{"compound": "orthorhombic AlW5Nb6", "space_group": "Immm", "method": "DFT-r2SCAN", "unit cell volume [Å³]": 404.4, "number of atoms in the cell": 24, "volume per atom [Å³]": 16.85}
{"compound": "tetragonal In9ScCa2", "space_group": "I4/mmm", "method": "DFT-r2SCAN", "unit cell volume [Å³]": 1176, "number of atoms in the cell": 48, "volume per atom [Å³]": 24.51}
{"compound": "rhombohedral AlSc3O6", "space_group": "R-3", "method": "DFT-r2SCAN", "unit cell volume (hexagonal axes, 60 atoms) [Å³]": 658.8}
{"compound": "GeSi2", "space_group": "I41/amd", "method": "vdW-DF", "unit cell volume (12 atoms) [Å³]": 271.2}
{"compound": "orthorhombic Os4CeLaB4", "space_group": "F222", "method": "DFT-PBE", "unit cell volume [Å³]": 610.0, "number of formula units Z": 4}
{"compound": "hexagonal ScP2", "space_group": "P6/mmm", "method": "AM05", "unit cell volume [Å³]": 48.22, "number of formula units Z": 1, "volume per atom [Å³]": 16.07}
{"compound": "orthorhombic CdTlBr3", "space_group": "Pnma", "method": "DFT-r2SCAN", "unit cell volume (20 atoms) [Å³]": 611.4}
{"compound": "K2NiF4-type MgK2F4", "method": "DFT-PBE", "unit cell volume (Z = 2) [Å³]": 217.0}
{"compound": "orthorhombic SnGeSeTe", "space_group": "Pmc2_1", "method": "rVV10", "unit cell volume [Å³]": 237.7, "number of formula units Z": 2}
{"compound": "tetragonal Al6PtCu3Ru2", "space_group": "P4/mmm", "method": "DFT-PBEsol", "unit cell volume (12 atoms) [Å³]": 159.1}
{"compound": "monoclinic Zn2MgO3", "space_group": "Cm", "method": "rigid-ion Morse (force field)", "unit cell volume (Z = 4) [Å³]": 282.6, "volume per atom [Å³]": 11.77}
{"compound": "monoclinic SrCs2SiS4", "space_group": "P2_1/c", "method": "DFT-r2SCAN", "unit cell volume [Å³]": 962.6, "number of atoms in the cell": 32}
{"compound": "NaGaGeO4", "space_group": "Pnma", "method": "DFT-HSE06", "unit cell volume (28 atoms) [Å³]": 289.2, "volume per atom [Å³]": 10.33}
{"compound": "hcp Al", "method": "PET-MAD-S 1.6 (machine-learned potential)", "unit cell volume [Å³]": 32.01, "number of atoms in the cell": 2, "volume per atom [Å³]": 16.01}
{"compound": "cubic Rh6Ti2B", "space_group": "Fm-3m", "method": "DFT-r2SCAN", "unit cell volume [Å³]": 481.0, "number of formula units Z": 4, "volume per atom [Å³]": 13.36}
{"compound": "cubic PtCa6O8", "space_group": "Fm-3m", "method": "DFT-r2SCAN", "unit cell volume [Å³]": 842.3, "number of formula units Z": 4}
{"compound": "monoclinic Au4Rb5", "space_group": "P2_1/c", "method": "DFT-r2SCAN", "unit cell volume [Å³]": 696.4, "number of atoms in the cell": 18, "volume per atom [Å³]": 38.69}
{"compound": "tetragonal Zn8Ni4Sr", "space_group": "I4/mmm", "method": "DFT-r2SCAN", "unit cell volume (26 atoms) [Å³]": 370.5, "volume per atom [Å³]": 14.25}
{"compound": "tetragonal Ru2BaP2", "space_group": "I4/mmm", "method": "DFT-PBE", "unit cell volume (10 atoms) [Å³]": 200.8}
{"compound": "orthorhombic InCu6Ge", "space_group": "Pmm2", "method": "DFT-r2SCAN", "unit cell volume (8 atoms) [Å³]": 104.9}
{"compound": "cubic NiFe", "space_group": "Pm-3m", "method": "EAM (force field)", "unit cell volume (Z = 1) [Å³]": 23.13, "volume per atom [Å³]": 11.56}
{"compound": "tetragonal AuTaTi2C", "space_group": "P4/mmm", "method": "DFT-r2SCAN", "unit cell volume (5 atoms) [Å³]": 74.05}
{"compound": "In2AlN3", "space_group": "P3m1", "method": "DFT-PBEsol", "unit cell volume [Å³]": 82.61, "number of formula units Z": 1, "volume per atom [Å³]": 13.77}
{"compound": "trigonal Ni2AlRu3", "space_group": "P3m1", "method": "DFT-PBEsol", "unit cell volume [Å³]": 75.27, "number of formula units Z": 1}
{"compound": "tetragonal SnCdPt", "space_group": "P4/nmm", "method": "DFT-r2SCAN", "unit cell volume [Å³]": 131.9, "number of formula units Z": 2}
{"compound": "monoclinic Ga2GeS4", "space_group": "P2", "method": "r²SCAN+rVV10", "unit cell volume [Å³]": 152.2, "number of atoms in the cell": 7, "volume per atom [Å³]": 21.75}
{"compound": "hexagonal WSe2", "space_group": "P-6m2", "method": "GFN1-xTB (tight binding)", "remark": "doubtful: it relaxed to a cell whose proportions differ from the given one's by over 8%", "unit cell volume (Z = 1) [Å³]": 61.64}
{"compound": "HP1-SiS2", "space_group": "P2_1/c", "method": "DFT-r2SCAN", "unit cell volume (Z = 4) [Å³]": 293.0, "volume per atom [Å³]": 24.42}
{"compound": "tetragonal Pt3Si", "space_group": "I4/mcm", "method": "DFT-r2SCAN", "unit cell volume (Z = 4) [Å³]": 235.7, "volume per atom [Å³]": 14.73}
{"compound": "rhombohedral CdK4As2", "space_group": "R-3m", "method": "DFT-r2SCAN", "unit cell volume (hexagonal axes) [Å³]": 807.2, "number of atoms in the cell": 21}
{"compound": "tetragonal SrAsNO2", "space_group": "P4/mmm", "method": "DFT-PBEsol", "unit cell volume (Z = 1) [Å³]": 57.33, "volume per atom [Å³]": 11.47}
{"compound": "orthorhombic Zn3Hg2S5", "space_group": "Imm2", "method": "PET-OMat-S (machine-learned potential)", "unit cell volume [Å³]": 453.0, "number of formula units Z": 2}